crystal, symmetry, method, result
TaRuCoAl, P4mm, GGA-PBE, unit cell volume (4 atoms) 56.48 Å³
NaAlC2O6, #155, HSE06 hybrid DFT, "unit cell volume (hexagonal axes, 30 atoms) 309.6 Å³"
Ca3Bi2O, Cmcm, HSE06 hybrid DFT, unit cell volume (Z = 4) 645.6 Å³
InCoLi2O4, #13, r²SCAN+U, unit cell volume 151.2 Å³; number of atoms in the cell 16; volume per atom 9.450 Å³
NbMo3Re3, P-6m2, r²SCAN+rVV10, unit cell volume (7 atoms) 111.5 Å³
Tl2TiO3, P-1, HSEsol, unit cell volume 224.8 Å³; number of atoms in the cell 12
ordered Pb2CdSe2.5Te0.5, #164, DFT-LDA, unit cell volume (12 atoms) 312.5 Å³
Si5C3Ge2, #160, DFT-LDA, "unit cell volume (hexagonal axes, 30 atoms) 402.9 Å³"
IrLaPH, #129, r2SCAN meta-GGA, unit cell volume 131.5 Å³; number of formula units Z 2; volume per atom 16.44 Å³
CsRbTl2Hg2S4, P2, GGA-PBEsol, unit cell volume 333.8 Å³; number of formula units Z 1
LuSiO, #166, SevenNet-l3i5 (machine-learned potential), "unit cell volume (hexagonal axes, Z = 6) 288.2 Å³"
Al4Ni3Pt, #123, GGA-PBEsol, unit cell volume 99.12 Å³; number of atoms in the cell 8; volume per atom 12.39 Å³